- Ba₂AlNbO₆ (barium aluminum niobate) (space group Fm3̄m), temperature: 600, doping: 21: a constant relaxation time in r2SCAN with spin-orbit coupling thermopower at 600 K for electron doping of 10²¹ cm⁻³ within the constant scattering time approximation -192 μV/K, Seebeck coefficient at 600 K and a hole concentration of 10²¹ cm⁻³ in the constant relaxation time approximation 227 μV/K